Calculated properties

CdHg4SeTe4 in #160, +4.5% (11-20) biaxial strain; HSE06; strain energy per atom 29.21 meV per atom; avg. in-plane stress (+ = tension) 2.762 GPa
TaNbMo8 in #83, -0.5% (100) biaxial strain; CHGNet 0.3.0 (machine-learned potential); strain energy per atom 0.465 meV per atom; avg. in-plane stress (+ = tension) -0.906 GPa
AgAlSe2 in #156, -1.5% (0001) biaxial strain; PET-OMat-S (machine-learned potential); strain energy per atom 3.490 meV per atom; avg. in-plane stress (+ = tension) -1.735 GPa
B20 CoSi in #198, uniaxially strained by +3% along [111]; HSE06; strain energy per atom 8.397 meV per atom; uniaxial stress (tension positive) 8.813 GPa
SnGeO4 in #119, -0.8% (001) biaxial strain; MACE-MPA-0+D3(BJ) (machine-learned potential); strain energy per atom 1.153 meV per atom; avg. in-plane stress (+ = tension) -1.873 GPa
Mo2SSe3 in #156, -3% (0001) biaxial strain; rev-vdW-DF2; strain energy per atom 27.44 meV per atom; avg. in-plane stress (+ = tension) -7.614 GPa
Mg3BN3 in #123, +3% (001) biaxial strain; rMS-RPBEl; strain energy per atom 14.21 meV per atom; avg. in-plane stress (+ = tension) 6.768 GPa
ScPt6Ag in P4/mmm, +0.8% biaxial strain in the (001) plane; MACE-MPA-0 (machine-learned potential); strain energy per atom 1.257 meV per atom; avg. in-plane stress (+ = tension) 1.536 GPa